First-principles data

SrCaFe2As2F2 (space group P4mm), calculated at 300 K | r2SCAN | lattice thermal conductivity 5.6 W/m·K | κ_L (isotopically pure) 5.6 W/m·K | lattice contribution to the thermal conductivity with 100 nm grains 4.0 W/m·K | phonon thermal diffusivity 2.5 mm²/s | heat capacity at constant volume (C_v) 2.20 MJ/(m³ K) | heat-capacity-weighted relative anharmonic linewidth (% of phonon frequency) 1.2
Li2CoW2O8 (space group P-1), calculated at 300 K | r2SCAN+U | lattice thermal conductivity 5.0 W/m·K | κ_L (isotopically pure) 5.1 W/m·K | lattice contribution to the thermal conductivity with 100 nm grains 3.7 W/m·K | phonon thermal diffusivity 1.7 mm²/s | heat capacity at constant volume (C_v) 2.92 MJ/(m³ K) | heat-capacity-weighted relative anharmonic linewidth (% of phonon frequency) 2.1